At the r²SCAN+rVV10 level, Rb2Te(111) (Fm-3m) with a Zn(0001) (P63/mmc) overlayer shows a shortest distance across of 3.01 Å and an interface dipole of 2.48 eV.
According to r²SCAN+rVV10, Bi4Ge3O12(100) (I-43d) with a NiSi(001) (Pnma) overlayer has a shortest distance across of 1.65 Å and an interface dipole of -0.90 eV.
According to r²SCAN+rVV10, PdS2(001) (Pbca) with a Mo(110) (Im-3m) overlayer has a shortest distance across of 2.34 Å and an interface dipole of -0.12 eV.
At the r²SCAN+rVV10 level, TiO2(101) (I41/amd) with a MgAg(110) (Pm-3m) overlayer shows a shortest distance across of 1.95 Å and an interface dipole of -0.82 eV.
According to r²SCAN+rVV10, P4/mmm PdHg(110) on R-3m Sb2Te2Se(0001) has a shortest distance across of 2.76 Å and an interface dipole of 0.32 eV.
At the r²SCAN+rVV10 level, Sr3As4(110) (Fdd2) with a NiMnSb(100) (F-43m) overlayer shows a shortest distance across of 2.35 Å and an interface dipole of 0.578 eV.
At the r²SCAN+rVV10 level, Fd-3m HfW2(110) on I-42d CuInS2(110) shows a shortest distance across of 2.31 Å and an interface dipole of -0.68 eV.
At the r²SCAN+rVV10 level, MgTi2O5(001) (Cmcm) with a Pd5B2(100) (C2/c) overlayer shows a shortest distance across of 1.36 Å and an interface dipole of 2.01 eV.
According to r²SCAN+rVV10, Fm-3m ZrN(100) on Ia-3 Lu2O3(100) has a shortest distance across of 2.06 Å and an interface dipole of 0.59 eV.
According to r²SCAN+rVV10, Bi2Sn2O7(110) (Fd-3m) with a Pd3S(001) (Cmcm) overlayer has a shortest distance across of 2.16 Å.
According to r²SCAN+rVV10, Mg2Sn(111) (Fm-3m) with a PtCoO2(0001) (R-3m) overlayer has a shortest distance across of 2.59 Å and an interface dipole of 2.26 eV.
According to r²SCAN+rVV10, Pm-3m Cu3Au(100) on Fd-3m Si(100) has a shortest distance across of 2.33 Å and an interface dipole of -0.48 eV.
According to r²SCAN+rVV10, CaSb2O6(10-11) (P-31m) with a TiAl3(101) (I4/mmm) overlayer, lattice match 3 has a shortest distance across of 1.78 Å and an interface dipole of 0.108 eV.
According to r²SCAN+rVV10, Ba2ZnO3(010) (C2/c) with a Mg(0001) (P63/mmc) overlayer has a shortest distance across of 3.66 Å and an interface dipole of 1.26 eV.
According to r²SCAN+rVV10, TaBO4(100) (I41/amd) with a Be(10-11) (P63/mmc) overlayer has a shortest distance across of 1.51 Å and an interface dipole of 0.31 eV.
At the r²SCAN+rVV10 level, Sr3P2O8(0001) (R-3m) with an Ag3Sn(100) (Pmmn) overlayer shows a shortest distance across of 2.32 Å and an interface dipole of 1.64 eV.
According to r²SCAN+rVV10, Im-3m Na(100) on Fm-3m NaCl(100) has a shortest distance across of 2.87 Å and an interface dipole of 0.523 eV.
According to r²SCAN+rVV10, Cu2ZnGeSe4(101) (I-42m) with a Zr2Ni(101) (I4/mcm) overlayer has a shortest distance across of 2.29 Å and an interface dipole of -1.25 eV.
At the r²SCAN+rVV10 level, Im-3m Ir3Ge7(110) on P-4m2 InGaSb2(100) [zincblende (110)] shows a shortest distance across of 2.46 Å and an interface dipole of 0.17 eV.
At the r²SCAN+rVV10 level, Pm-3m ScPd3(110) on F-43m ZnS(110) shows a shortest distance across of 2.53 Å and an interface dipole of -0.91 eV.
According to r²SCAN+rVV10, SrN6(011) (Fddd) with a Pb(110) (Fm-3m) overlayer has a shortest distance across of 2.88 Å and an interface dipole of 0.221 eV.
At the r²SCAN+rVV10 level, LiO(0001) (P63/mmc) with an YIr2(111) (Fd-3m) overlayer shows a shortest distance across of 2.11 Å and an interface dipole of 2.29 eV.
According to r²SCAN+rVV10, Im-3m Mo(110) on P63mc CdS(10-10) has a shortest distance across of 2.42 Å and an interface dipole of 0.123 eV.
At the r²SCAN+rVV10 level, Bi2GeTe4(0001) (R-3m) with a Ti3AlC(111) (Pm-3m) overlayer shows a shortest distance across of 2.70 Å.